First-principles data

KSrRu4P4 (001) surface (space group Cmmm) | PET-MAD | transition-state energy for splitting N2 by a learned potential, which relaxed the structures 1.03 eV | adsorption energy of whole N2 by a learned potential, which relaxed the structures -0.71 eV | energy of N2's fragments side by side by a learned potential, which relaxed the structures -2.19 eV